First-principles data

At the r2SCAN+U+rVV10 level, Cl9Fe2Li7O2 in Immm, orthorhombic shows a magnetic moment of 0.0 μB/atom. According to HSEsol, Br5CsIn4 in I4/mmm, tetragonal has a theoretical least direct gap of 2.13 eV, a density of 4.38 g/cm³ and an energy above competing phases of 84 meV/atom. According to DFT (r2SCAN), NaO6W2 in P4/mmm, tetragonal has a formation energy of -2.3 eV/atom. According to DFT (PBE), rhombohedral germanium telluride (+2% biaxial strain in the (0001) plane, other dimensions held) has a hole mass (harmonic mean over directions) of 0.275 m_e, an energy relative to the unstrained cell of 7.248 meV/atom and a mean in-plane stress, positive in tension of 1.947 GPa. When GeTe (R3m) is measured, the hole mass is 0.3 m_e (2e+20 carriers per cm³, density-of-states). According to PBE+D3(BJ), a sheet of Zn2PBr (two layers, parallel, Br over Zn) has a lattice constant a of 3.980 Å, a mean distance to the nearest neighbour of 2.363 Å, a height between the outermost atoms of 10.44 Å and a spacing of the two layers' centres of 6.814 Å. At the DFT (PBEsol) level, CaZn2 in Imma, orthorhombic shows a phonon-limited resistivity at 300 K along the best direction of 17.81 μΩ cm, a ratio of the highest to the lowest resistivity by direction of 1.33 and a resistivity at 300 K of a square wire 8 nm wide of 35.0 μΩ cm. At the r2SCAN+rVV10 level, CsAlAs2 in P42/mnm shows a magnetic moment of 0.0 μB/atom. According to r2SCAN+rVV10, LiPo3Ra in Cmcm, orthorhombic has a density of 7.97 g/cm³, an energy above competing phases of 29 meV/atom, a cohesive energy of 3.11 eV/atom and a states at Fermi level of 0.15 per eV per atom. According to r2SCAN+rVV10, dicalcium germanide in P63/mmc, hexagonal has a density of 3.25 g/cm³, an energy above competing phases of 54 meV/atom, a cohesive energy of 3.51 eV/atom and a states at Fermi level of 0.06 per eV per atom. At the DFT (PBE) level, Li2CN2 in I4/mmm shows a hole mass (harmonic mean over directions) of 1.154 m_e. At the GW (G₀W₀@PBE) level, ZrPtGe in F-43m shows a theoretical smallest direct gap of 2.436 eV. According to r2SCAN+rVV10, MgSO3·5H2O in Cm, monoclinic has a volume of 9 Å³/atom. According to r2SCAN+rVV10, Mg2TiO3(TeO3) in P-3 has a bulk modulus of 60 GPa. At the r2SCAN+rVV10 level, F7MnSb in C2/m, monoclinic shows a largest atomic moment of 4.10 μB, a magnetisation of 0.00 T and a lead of parallel spins over the best other order of -3 meV per magnetic atom. According to the Bethe-Salpeter equation (on r2SCAN's bands), H6OsZn2 in Fm-3m, cubic has a binding energy of the lowest singlet exciton by the Bethe-Salpeter equation of 0.113 eV and a height of the first bright exciton above the lowest singlet of 1 meV. At the PBE0@PBE level, GaN2Y in P-4m2, tetragonal shows a theoretical band gap of 2.2 eV. According to r2SCAN+rVV10, GePb7S8 in P213, cubic (remark: without LO-TO splitting) has a highest zone-center phonon of 288 cm-1. At the r2SCANh level, F6MoNiRb in F-43m, cubic shows a volume of 15 Å³/atom. According to r2SCAN+U, F7Li3OV2 in Cm, monoclinic has a volume of 11 Å³/atom. According to DFT (r2SCAN), rhombohedral lead zirconate in R3m, rhombohedral has a density of 7.81 g/cm³, an energy above competing phases of 34 meV/atom and a cohesive energy of 6.12 eV/atom. When PbZrO3 (Pbam) is measured, the density is 8.3 g/cm³. According to DFT (PBEsol), OP2Si2 in Cmc21, orthorhombic has a transverse speed of sound in a polycrystal of 3.852 km/s and an elastic Debye temperature of 479.1 K. According to HSEsol, double perovskite Ba2InO6Sb has a theoretical band gap of 2.5 eV. According to PBEsol, at 300 K with vibrations, As4Ga5Si11 in P-4m2, tetragonal has a volume at 300 K with vibrations by PBEsol of 21.32 Å³ per atom. According to r2SCAN+rVV10, copper cobaltite in Imma, orthorhombic (remark: the magnetic order is undecided) has a largest atomic moment of 2.34 μB and a magnetisation of 0.00 T.